compound & symmetry & system & functional & remark & result \\
\hline
Hf6O & P-31m, no. 162 & - & r2SCAN & - & bulk modulus 136 GPa \\
potassium yttrium pyrophosphate & P2_1/c, no. 14 & - & r2SCAN & - & ΔE(VB1–VB2) 0.00 eV \\
HgZnSn2Sb4 & I-4 & - & PBEsol & - & lowest ω_opt(Γ) (< 0 if imaginary) 30.42 cm⁻¹ \\
YNiGaGe2 & Cmmm, no. 65 & - & HSE06 & - & computed VBM–CBM gap 0.00 eV \\
C18H17BrO4 & P-1 & - & r2SCAN+rVV10 & - & atomic volume 9.5 Å^3/atom \\
3R-silver gallium oxide & - & V_O & r2SCAN with HSE06 band edges & further charges may be stable & E_ZPL (electron capture, initial charge +2) 1.11 eV; relaxation energy for electron capture in charge state +2 0.34 eV; average phonon energy for electron capture in charge state +2 42 meV; lower limit of the Huang-Rhys parameter for electron capture at q = +2 8.2; classical barrier height Eb for radiationless electron capture at defect charge +2 0.44 eV; photoluminescence peak energy for radiative recombination of a conduction-band electron with the defect in charge state +2 0.77 eV \\
Sr2PdPtIn4 & Amm2, no. 38 & - & r2SCAN & - & orbital-resolved DOS at EF for Sr 4d (eV⁻¹ per Sr atom) 0.34; orbital-resolved DOS at EF for Pd 4d (eV⁻¹ per Pd atom) 0.15; orbital-resolved DOS at EF for Pt 5d (eV⁻¹ per Pt atom) 0.20; orbital-resolved DOS at EF for In 5s (eV⁻¹ per In atom) 0.061; orbital-resolved DOS at EF for In 5p (eV⁻¹ per In atom) 0.44 \\
NH4Ni(HCO2)Cl2 & C2/c, no. 15 & - & r2SCAN+U+rVV10 and HSE06 & - & static dielectric constant κ 5.4 \\
ordered W0.8Mo0.2S1.4Se0.6 & Cm, no. 8 & nanosheet, 2-layer slab & rVV10 & - & cleavage energy 0.47 J/m^2 \\
ordered CdSnSb0.5As1.5 & C2, no. 5 & for T = 600 K & r2SCAN+rVV10 & - & phonon frequency at 50% of cumulative κ_lat (grain size 100 nm) 36 cm⁻¹; phonon frequency at 90% of cumulative κ_lat (grain size 100 nm) 101 cm⁻¹ \\
C6H14N4O6 & P2_1/c, no. 14 & (100) in-plane biaxial strain of +4.5%, no out-of-plane cell relaxation & HSE06+D3 & - & average nearest-neighbor distance ⟨dNN⟩ 1.098 Å; d_min(C–first shell) 1.088 Å; maximum distance from C to its first-shell neighbors 1.342 Å \\
HfTiZnN & Cmcm, no. 63 & - & r2SCAN & - & ΔEf -1.18 eV/atom \\
P-6m2 NbN(10-10) on I41/amd ScVO4(110) & - & - & r2SCAN+rVV10 & this method failed a lab check: work of separation & work of separation 1.10 J/m^2 \\
In8Ga8Al16O47Te & P1 & - & HSE06 & - & ΔEf -2.33 eV/atom \\
CoMn5O12 & C2/m, no. 12 & - & r2SCAN+U+rVV10 & - & ⟨q_Bader⟩(Co) 1.68 e; ⟨q_Bader⟩(Mn) 2.00 e; ⟨q_Bader⟩(O) -0.97 e \\
CrCm2O6 & C2/c, no. 15 & - & r2SCAN & - & max. atomic-sphere spin moment ms 6.35 μB; min E(other magnetic orders) − min E(altermagnetic orders) -8.4 meV per magnetic atom \\
Ba3AlSb3 & Cmce & - & Boltzmann equation in r2SCAN+rVV10 & - & Wigner coherence term as a fraction of the total lattice thermal conductivity at 300 K (r2SCAN, Boltzmann transport) 11.34 %; r2SCAN Boltzmann-transport lattice thermal conductivity anisotropy (highest/lowest direction) at 300 K 1.19; r2SCAN BTE phonon thermal conductivity κph in the direction of poorest heat conduction at 300 K 1.05 W m-1 K-1; average frequency-normalised phonon linewidth at 300 K (Boltzmann transport, r2SCAN) 1.39 %; average κL at 300 K (BTE, r2SCAN) 1.18 W m-1 K-1; orientationally averaged lattice contribution to the thermal conductivity for a crystallite size of 20 nm at 300 K (vdW-corrected r2SCAN) 0.600 W m-1 K-1 \\
SrPtIn & Pnma, no. 62 & isolated Cr solute atom & r2SCAN & it replaces In & heat of solution ΔH_sol at the solubility limit 0.87 eV; volume difference relative to the pure host -4.3 Å³ per solute atom; impurity moment μ_imp 3.8 μB \\
Na3BiO3 & I-43m, no. 217 & - & r2SCAN & - & refr. index 1.824 \\
Hf5Co4Zn & P4/mmm & - & r2SCAN+SOC & - & magnetic anisotropy energy density 0.79 MJ/m³; magnetocrystalline anisotropy energy 0.20 meV per magnetic atom \\
phenacite-type germanium nitride & - & Si_N, 6h position, fractional coordinates 0.33, 0.3, 0.25 & r2SCAN with HSE06 band edges & - & FWHM at 300 K of the luminescence from hole capture by a centre of charge -1 0.54 eV \\
Fe3Ni2Ir4 & C2/m, no. 12 & - & r2SCAN & - & occupation n_3d per Fe atom 6.6; band center ε_3d − EF of occupied Fe states -3.36 eV; occupation n_3d per Ni atom 8.8; band center ε_3d − EF of occupied Ni states -2.15 eV; occupation n_5d per Ir atom 8.0; band center ε_5d − EF of occupied Ir states -3.71 eV \\
Sr3Ca12Mg & P4/mmm & - & r2SCAN & - & T_vis of a 10 nm film 65 %; spectral width of the indefinite-permittivity range 0.00 eV; absorptive part ε2 of the interband dielectric function averaged from 800 to 2500 nm 19 \\
Sr3Ag2Al9 & Immm, no. 71 & - & r2SCAN & - & occupation n_4d per Ag atom 9.8; band center ε_4d − EF of occupied Ag states -5.54 eV; occupation n_3p per Al atom 2.5; band center ε_3p − EF of occupied Al states -2.71 eV \\
ScCoGa & C2/m, no. 12 & - & r2SCAN & - & shortest Co–Co distance 2.21 Å; shortest Co–Ga bond length 2.43 Å; shortest Sc–Co bond length 2.78 Å \\
ScPdPt & P6_3/mmc, no. 194 & - & r2SCAN & - & Drude plasma energy ħΩ_p 4.73 eV; r.m.s. Fermi speed 6.35 ×10⁵ m/s; resistivity–mean free path product (ρλ) 14.3 ×10⁻¹⁶ Ω m²; smallest intraband plasma frequency 4.67 eV; ωp,max 4.83 eV; ρλ product along the best axis 14.3 ×10⁻¹⁶ Ω m² \\
Co3Ni & P6_3/mmc, no. 194 & Al_i & r2SCAN & with one Co atom pushed out of its site & change in cell volume induced by one extra aluminum atom 23.9 Å3 \\
KBaFeWO5F & Imm2, no. 44 & - & r2SCAN+U & - & net magnetic moment μ 0.00 μB per atom \\
rhombohedral LaAlO3(01-12)/TiAl(001) interface, which rearranged & - & - & r2SCAN+rVV10 & carriers leaked into the film; an idealized interface; this method failed its lab check & inverse interface capacitance 1/Ci (ions frozen) 0.9 m²/F; EOT adder in the frozen-ion approximation 0.3 Å \\
Zr2Ir3Si & R-3m, no. 166 & - & r2SCAN & - & occupation n_4d per Zr atom 3.0; band center ε_4d − EF of occupied Zr states -2.87 eV; occupation n_5d per Ir atom 8.0; band center ε_5d − EF of occupied Ir states -3.53 eV; occupation n_3p per Si atom 2.9; band center ε_3p − EF of occupied Si states -4.82 eV \\
SrSc2F8 & C2/m, no. 12 & Zr_Sc & r2SCAN with HSE06 band edges & further charges may be stable & unpaired electron count at charge +1 0.00; unpaired electron count at charge 0 1 \\
BiInSb2S6 & Cm, no. 8 & - & r2SCAN+D3(BJ) & without LO-TO splitting & highest optical phonon frequency at Γ 302 cm⁻¹ \\